{"compound": "Sc₂InN₃", "space_group": "C2/c, No. 15", "method": "PBEsol", "unit-cell volume [Å³]": 279.1, "number of atoms in the cell": 24}
{"compound": "Ba₂TiSnO₆", "space_group": "Fm3̄m, No. 225", "method": "rigid-ion Morse (force field)", "unit cell volume (Z = 4) [Å³]": 536.0}
{"compound": "Ti2MoRu", "space_group": "Fm-3m", "method": "HSE06", "volume of the conventional unit cell [Å³]": 236.4, "number of atoms in the cell": 16}
{"compound": "MoN", "space_group": "Pm-3m", "method": "SevenNet-0 (machine-learned potential)", "cell volume V [Å³]": 70.38, "number of atoms in the cell": 6}
{"compound": "Hg₈S₆TeSe", "space_group": "Pm, No. 6", "method": "PBEsol", "unit cell volume [Å³]": 431.6, "number of formula units Z": 1, "volume per atom [Å³]": 26.98}
{"compound": "SiC (carborundum)", "space_group": "P6₃/mmc, No. 194", "method": "non-SCC DFTB (tight binding)", "unit cell volume [Å³]": 46.02, "number of atoms in the cell": 4}
{"compound": "fcc strontium", "method": "LDA", "volume of the unit cell (4 atoms) [Å³]": 194.2}
{"compound": "LiNbO2", "space_group": "P63/mmc", "method": "PBEsol", "conventional cell volume [Å³]": 75.15, "number of atoms in the cell": 8}